First-principles data

crystal  space group  case  theory  result
gallium aluminum nitride Ga2AlN3  I-4m2  -  PBEsol on HSE06 bands + SOC  electron mobility at 300 K (mean over directions) 1212 cm²/(V s); electron mobility at 300 K (in the basal plane) 1208 cm²/(V s); electron mobility at 300 K (along c) 1220 cm²/(V s); electron mobility at 300 K (in the strained plane, on average) 1208 cm²/(V s); electron mobility at 300 K (normal to the strained plane) 1220 cm²/(V s); hole mobility at 300 K (mean over directions) 70.27 cm²/(V s)
strontium gallium germanide SrGaGe  P-6m2  -  r²SCAN, for the best-conducting or the mean polarisation  photon energy at which transitions between bands give an ε2 of 1 for the best-conducting or the mean polarisation 0.33 eV; energy of the lowest plasmon for the best-conducting or the mean polarisation 12.72 eV
Cs2K4BiP  P4/mmm  -  r²SCAN+rVV10  formation energy -0.44 eV per atom
AlB2-type HfB2  P6/mmm  -  PBE+SOC  density of states within about 0.2 eV of the Fermi level 0.100 states/eV per atom
TaSi2N4  P63/mmc  -  PBE  density 5.92 g/cm³; energy above competing phases 92 meV/atom; cohesive energy 6.46 eV/atom; states at Fermi level 0.31 per eV per atom
calcium rhodium oxide Ca2Rh3O8  R-3m  double counting: following, kelvin: 600  PBEsol+DMFT at 600 K, paramagnetic  paramagnet's gap by DMFT 0.0 eV; mass enhancement by DMFT 1.5; electronic heat capacity coefficient γ by DMFT, per formula unit 37.5 mJ/(mol K²); paramagnet's largest lasting local moment along one axis by DMFT 0.4 μB; largest instantaneous local moment along one axis by DMFT 1.37 μB
Ba2MnPoO6  Fm-3m  -  r²SCAN+U  density 7.43 g/cm³; energy above competing phases 25 meV/atom
hafnium aluminum boride HfAl3B8  P6/mmm  -  PBEsol  calculated band gap 0.00 eV